DFT results

orthorhombic intermetallic Hf2NbRh5 (Pbam) by r2SCAN → mean Bader effective charge QB of Hf 1.74 e, mean Bader effective charge QB of Nb 1.40 e, mean Bader effective charge QB of Rh -0.98 e